First-principles data

We ran r²SCAN on ZnLaSbO [P4/nmm, No. 129] (for T = 300 K) and found that its a-axis κ_ph within one 100 nm crystallite is 3.6 W/m-K, its phonon thermal conductivity in the b direction inside one 100 nm grain is 3.6 W/m-K and its c-axis lattice thermal conductivity of a single 100 nm grain is 0.93 W/m-K.
When NaLuAs2O7 [C2] is calculated with r²SCAN, the mean Na Bader volume is 8.9 Å³, the mean Lu Bader volume is 12.1 Å³, the mean As Bader volume is 7.6 Å³ and the mean O Bader volume is 16.8 Å³.
When ZrPu2K3S6 [C2/m, No. 12] is calculated with r2SCAN+rVV10, the magnetic polarization J is 0.42 T and the spin polarisation P(E_F) is 100 %.
We ran HSE06+SOC on holes in CoPS [Pbca] and found that its absolute Seebeck coefficient S(T = 600 K) at doping level N = 1e+18 cm⁻³ is 605 uV/K, its absolute Seebeck coefficient S(T = 600 K) at doping level N = 1e+19 cm⁻³ is 407 uV/K, its absolute Seebeck coefficient S(T = 600 K) at doping level N = 1e+20 cm⁻³ is 216 uV/K and its absolute Seebeck coefficient S(T = 600 K) at doping level N = 1e+21 cm⁻³ is 78 uV/K.